Simulation summary

At the r2SCAN meta-GGA level, K2Mg2Si2O7 [P-31m] shows a cell volume V of 147.3 Å³ and a number of formula units Z of 1. At the HSEsol level, Ga3ZnCdAs3S2 [Cm] shows a conventional cell volume of 442.2 Å³ and a number of atoms in the cell of 20. According to LAK, K2SiP2 [Ibam] has a volume of the conventional unit cell (Z = 4) of 539.2 Å³. At the r2SCAN meta-GGA level, Re6AlGe [Pm-3] shows a unit cell volume (8 atoms) of 116.7 Å³. According to r2SCAN meta-GGA, Pt4BaB4 [I4/m] has a volume of the conventional unit cell of 255.2 Å³ and a number of formula units Z of 2. According to SevenNet-0+D3(BJ) (machine-learned potential), HfTiSi2O8 [I-4m2] has a unit cell volume (24 atoms) of 248.8 Å³. According to r2SCAN meta-GGA, Pu2DyBa3O9 [P-3m1] has a unit-cell volume of 249.3 Å³ and a number of atoms in the cell of 15. According to rigid-ion Morse (force field), scandium aluminate (ScAlO3) [C2/m] has a unit-cell volume (Z = 4) of 208.4 Å³ and a volume per atom of 10.42 Å³. According to r2SCAN meta-GGA, PdSc5Ge4 [P4/mmm] has a volume of the conventional unit cell of 185.7 Å³ and a number of formula units Z of 1. According to PBE+D3(BJ), tin disulfide (SnS2) [Fd-3m] has a cell volume (48 atoms) of 1109 Å³. At the rev-vdW-DF2 level, TiSiCSn [Pmm2] shows a cell volume V (4 atoms) of 69.47 Å³. At the r2SCAN meta-GGA level, Ga3Ti10Sb3 [Fmm2] shows a unit cell volume of 1107 Å³ and a number of formula units Z of 4.